DFT results

formula	space group	case	method	result
Al2Ti4CO	P-3m1, No. 164	-	DFT (r2SCAN)	phonon mean free path at 50% cumulative lattice thermal conductivity at 300 K (BTE, r2SCAN) 33.5 nm; 4ph scattering rate Γ_4ph normalised by the total rate for heat-carrying modes at 300 K (BTE with r2SCAN force constants) 9.7 %
AgLuTe2	P-421m, No. 113	-	r²SCAN+rVV10	calculated band gap 1.0 eV
SnAgHo	P63mc, No. 186	recoil-free γ-ray resonance absorption by tin-119	DFT (r2SCAN)	Sn isomer shift relative to CaSnO3 or SnO2 1.68 mm/s; electric quadrupole splitting at the tin nucleus -0.48 mm/s; Vzz at the Sn nucleus 5.85 ×10²¹ V/m²; Sn-site field-gradient asymmetry parameter 0.00
InPtF6	P-1, No. 2	T/K = 300	DFT (r2SCAN)	heat-carrier mean free path (median) 17 nm; median phonon group velocity (heat-carrying modes) 2.6 km/s; median relaxation time of heat-carrying phonons 6.6 ps
GdFe4B	P6/mmm	-	DFT (r2SCAN)	maximum phonon wavenumber 604 1/cm; phonon band centre 243 1/cm; equivalent Debye temperature for the first phonon frequency moment 466 K; largest phonon band gap 140 1/cm; zero-point energy 45.2 meV atom⁻¹; specific heat at constant volume at 298 K 0.335 J g⁻¹ K⁻¹
Nb5Si	Cmmm, No. 65	-	DFT (r2SCAN)	unscreened plasma energy of the conduction electrons 3.72 eV; lowest principal unscreened plasma frequency 3.40 eV; lowest plasmon energy 20.87 eV; localised surface plasmon Q factor (−ε1/ε2) for 633 nm light 0.25; percentage of solar radiation absorbed by an opaque slab 36 %; visible light transmittance of a 10 nm film 18 %
SnInBa	P63/mmc, No. 194	-	DFT (r2SCAN)	Vzz at the In nucleus 5.88 ×10²¹ V/m²; In-site field-gradient asymmetry parameter 0.00; absolute value of the nuclear quadrupole coupling constant of indium 110 MHz; highest In NQR frequency 18.3 MHz; Vzz at the Sn nucleus -9.15 ×10²¹ V/m²; Sn-site field-gradient asymmetry parameter 0.00
ZnCu7Ca2	P-4m2, No. 115	-	DFT (r2SCAN)	width of the hyperbolic region 0.00 eV; absorptive part ε2 of the interband dielectric function averaged from 800 to 2500 nm 42